Calculated properties

| crystal | space group | functional | result |
|---|---|---|---|
| trigonal Ag3Au | P-3m1 | DFT (PBEsol) | unit cell volume (Z = 1) 67.65 Å³; volume per atom 16.91 Å³ |
| In4PAsSb2 | P-4m2 | SCAN+rVV10 | conventional cell volume 243.0 Å³; number of atoms in the cell 8 |
| tetragonal Mg2TaCu3As4 | P-42m | HSEsol | cell volume 201.5 Å³; number of formula units Z 1 |
| orthorhombic Al4P2AsSb | Pmm2 | DFT (PBEsol) | volume of the conventional unit cell 184.4 Å³; number of atoms in the cell 8 |